Calculated properties

interface of GaSb with Al0.9375Ga0.0625As0.25Sb0.75 (substrate: GaSb(001)) by HSE06 + SOC => Ec(Al0.9375Ga0.0625As0.25Sb0.75) - Ec(GaSb) 0.269 eV, Ev(GaSb) - Ev(Al0.9375Ga0.0625As0.25Sb0.75) 0.513 eV, theoretical bandgap of GaSb 0.589 eV, theoretical bandgap of Al0.9375Ga0.0625As0.25Sb0.75 1.371 eV
C10H12MnO4P in P-1 by r2SCAN+rVV10 => Mn-site Vzz -0.99 ×10²¹ V/m², ηQ(Mn) 0.88, Mn quadrupolar coupling magnitude 7.86 MHz, Mn NQR frequency ν_NQR (highest line) 2.12 MHz, P-site Vzz 3.82 ×10²¹ V/m², ηQ(P) 0.65
Sn3SeS5 in P3m1, +1.5% biaxial strain in the (0001) plane, other dimensions held by rVV10 => minimum optical phonon frequency ω_min at the Γ point (imaginary modes negative) 22.04 cm-1
CaP4 in P21/c, (0 0 1) slab, terminated by half a layer of P, with Ca beneath, from the bulk band edges by HSE06 => surface ionization potential (IP) 3.94 eV
Sc3GaO6 in R-3, (14-50) surface, ending in O over Sc3O5 by r²SCAN => surface energy σ 1.73 J/m2
Ge5AsTe4 in I4/mmm by r2SCAN+rVV10 => mean energy of the filled arsenic 4p states measured from the Fermi level -2.89 eV, electron occupation of the 5s subshell per tellurium atom 1.8, mean energy of the filled tellurium 5s states measured from the Fermi level -11.43 eV, electron occupation of the 5p subshell per tellurium atom 4.1, mean energy of the filled tellurium 5p states measured from the Fermi level -3.19 eV
C30H18 in P21/c, at 2 GPa by r2SCAN+D3(BJ) (remark: doubtful) => hole effective mass (harmonic mean over directions) 1.007 m0
sulvanite Cu3NbS4, Ti at the Nb position (Ti_Nb) by r2SCAN with HSE06 band edges => charge-state transition level (0/−1) referenced to the VBM 0.30 eV, charge-state transition level (0/−1) under the CBM 2.33 eV
Sr2SnO(PO4)2 in C2/c by HSE06 => theoretical bandgap 5.56 eV
film of Pt(111) [Fm-3m] on CaNb2O4(010) [Pbcm] by r2SCAN+rVV10 => smallest cross-interface atomic separation 2.99 angstrom, interfacial dipole energy 3.36 eV
Pd2Zn in Pnma by r²SCAN => bulk modulus B 166 GPa
Mg3ZnSe4 in Cm by LDA => hole effective mass (harmonic mean over directions) 0.391 m0